First-principles data

Calculations on tetragonal ScCoFeGe2 (space group No. 119) with DFT (PBEsol) yield a conventional cell volume of 144.6 Å³, a number of formula units Z of 2 and a volume per atom of 14.46 Å³. With vdW-DF-C09, we obtain for rock-salt silicon carbide (space group No. 225) a conventional cell volume of 67.53 Å³, a number of formula units Z of 4 and a volume per atom of 8.441 Å³. Calculations on hexagonal Ag4BC3 (space group No. 187) with SevenNet-0 (machine-learned potential) yield a conventional cell volume (8 atoms) of 115.9 Å³ and a volume per atom of 14.49 Å³. With DFT (r2SCAN), we obtain for Ru2Sn3 (space group P-4c2) a conventional cell volume (20 atoms) of 382.8 Å³ and a volume per atom of 19.14 Å³. With DFT (r2SCAN), we obtain for rhombohedral Bi2Cu4S5 (space group No. 166) a conventional cell volume (hexagonal axes) of 635.2 Å³, a number of formula units Z of 3 and a volume per atom of 19.25 Å³. Calculations on tetragonal CsSr2Nb3O10 (space group No. 123) with DFT (PBEsol) yield a conventional cell volume (16 atoms) of 236.5 Å³. Calculations on MoB3 (space group R-3m) with DFT (r2SCAN) yield a conventional cell volume (hexagonal axes) of 202.8 Å³ and a number of formula units Z of 6. Calculations on rhombohedral Cd12Zn4SeS15 (space group No. 160) with r²SCANh yield a conventional cell volume (hexagonal axes, 96 atoms) of 2297 Å³. With MACE-MPA-0 (machine-learned potential), we obtain for rhombohedral Pb2ZrRuO6 (space group No. 160) a conventional cell volume (hexagonal axes, Z = 3) of 416.7 Å³. Calculations on hexagonal Y6CrTe2 (space group No. 189) with r²SCAN+rVV10 yield a conventional cell volume of 249.8 Å³ and a number of atoms in the cell of 9. Calculations on Sr4Cu3GaO8 (space group I4/mmm) with DFT (r2SCAN) yield a conventional cell volume of 444.8 Å³, a number of atoms in the cell of 32 and a volume per atom of 13.90 Å³. Calculations on orthorhombic Ag2Nb3TeS6 (space group No. 38) with DFT (r2SCAN) yield a conventional cell volume of 474.2 Å³ and a number of formula units Z of 2.